With DFT-r2SCAN, we obtain for MgCd2Be2Te5 (space group I-4m2) (+2.25% shear strain between [001] and [110]) an elastic strain energy of 1.076 meV/atom and a shearing stress of 0.516 GPa.
Calculations on orthorhombic LiRhF4 (space group Cmmm) (-1.2% [010] uniaxial strain) with Hartree-Fock+SOC yield an elastic strain energy of 0.176 meV/atom and a uniaxial normal stress (compression negative) of -0.418 GPa.
With DFT-PBEsol, we obtain for α-V2O5 ((001) in-plane biaxial strain of -1%) an elastic strain energy of 1.986 meV/atom and an average of the two in-plane principal stresses (tension taken as positive) of -2.482 GPa.
Calculations on rhombohedral ScBiS3 (space group R3c) (+1.6% [1-100] uniaxial strain) with PET-OMAD-S (machine-learned potential) yield an elastic strain energy of 1.037 meV/atom and a uniaxial normal stress (compression negative) of 0.919 GPa.
Calculations on rhombohedral LaAlO3 (+2% [11-20] uniaxial strain) with DFT-r2SCAN yield an elastic strain energy of 3.784 meV/atom and a uniaxial normal stress (compression negative) of 6.083 GPa.
With GFN1-xTB (tight binding), we obtain for trigonal ordered Sn0.5Ge0.5 (space group P3m1) ((11-20) plane strained biaxially by +1.5%, remaining dimensions unchanged) an elastic strain energy of 5.792 meV/atom and an average of the two in-plane principal stresses (tension taken as positive) of 2.130 GPa.
Calculations on tetragonal ordered In0.25Ga0.25Al0.5N (space group P-42m) ((001) in-plane biaxial strain of -1%) with PBEsol+D3(BJ) yield an elastic strain energy of 1.895 meV/atom and an average of the two in-plane principal stresses (tension taken as positive) of -2.340 GPa.
Calculations on AlIn2Se3 (space group P1) (+3.6% uniaxial strain along [010]) with r²SCAN+D3(BJ) yield an elastic strain energy of 7.360 meV/atom and a uniaxial normal stress (compression negative) of 2.354 GPa.
With SevenNet-0 (machine-learned potential), we obtain for tetragonal MnRh2Al3 (space group P4/mmm) ((001) in-plane biaxial strain of +1.5%) an elastic strain energy of 2.724 meV/atom and an average of the two in-plane principal stresses (tension taken as positive) of 2.333 GPa.
Calculations on rhombohedral ordered Sc0.5In0.5N (space group R-3m) ((0001) in-plane biaxial strain of +0.8%) with optB86b-vdW yield an elastic strain energy of 1.895 meV/atom and an average of the two in-plane principal stresses (tension taken as positive) of 3.310 GPa.
With r²SCAN+D3(BJ), we obtain for monoclinic K2LaYO4 (space group P2/m) (+1.12% [010]/[001] shear strain) an elastic strain energy of 0.234 meV/atom and a shearing stress of 0.392 GPa.
With DFT-PBEsol, we obtain for orthorhombic ordered Cd0.5Hg0.5Se0.5Te0.5 (space group Pmm2) ((010) in-plane biaxial strain of +1%) an elastic strain energy of 1.216 meV/atom and an average of the two in-plane principal stresses (tension taken as positive) of 0.693 GPa.
Calculations on rock-salt BaO (space group Fm-3m) (+1.6% uniaxial strain along [001]) with DFT-PBEsol yield an elastic strain energy of 1.680 meV/atom and a uniaxial normal stress (compression negative) of 1.582 GPa.
Calculations on trigonal Ce2AgAuSi2 (space group P3m1) (-4.5% strain along [1-100], no Poisson relaxation) with DFT-PBEsol (remark: doubtful) yield an elastic strain energy of 27.89 meV/atom.
Calculations on orthorhombic Cd2HgS2Te (space group Imm2) ((010) in-plane biaxial strain of +1.5%) with PET-OMat-S (machine-learned potential) yield an elastic strain energy of 3.068 meV/atom and an average of the two in-plane principal stresses (tension taken as positive) of 1.117 GPa.
Calculations on monoclinic Ir2Bi5O12 (space group C2/m) (+0.75% [001]/[010] shear strain) with MACE-MPA-0 (machine-learned potential) yield an elastic strain energy of 0.092 meV/atom and a shearing stress of 0.258 GPa.